Simulation summary

α-gallium germanium telluride, temperature: 600 by a constant relaxation time in r2SCAN with spin-orbit coupling → undoped Seebeck coefficient at 600 K -177 μV/K